We ran HSE06 on MgBe2Te3 [Cmc21, orthorhombic] (carriers: holes) and found that its HSE06 hole effective mass along the lightest direction is 0.40 m_0, its HSE06 hole effective mass along the heaviest direction is 0.85 m_0, its assured valence-band density of states effective mass at the HSE06 level is 0.51 m_0, its valence band complexity factor N_v*K* from HSE06 is 0.9, its assured HSE06 complexity factor for holes is 0.9 and its minimum same-k energy spacing between the topmost valence band and the next near the valence band maximum in HSE06 is 0.04 eV.
When MgCd2As2 [P-3m1, trigonal] (carriers: holes) is calculated with HSE06, the HSE06 hole effective mass along the lightest direction is 0.36 m_0, the HSE06 hole effective mass along the heaviest direction is 1.06 m_0, the HSE06 density-of-states hole mass m_dh is 1.74 m_0, the assured valence-band density of states effective mass at the HSE06 level is 1.74 m_0, the valence band complexity factor N_v*K* from HSE06 is 4.5 and the assured HSE06 complexity factor for holes is 4.5.